First-principles data

Within DFT (r2SCAN), monazite-type CaSeO4 in P21/c is found to have a ρ of 3.87 g/cm³, a formation energy with respect to competing phases of 8 meV per atom and an E_coh per atom of 4.47 eV per atom. When CaSeO4 (tetragonal, I41/a) is measured, the density is 3.93 g/cm³.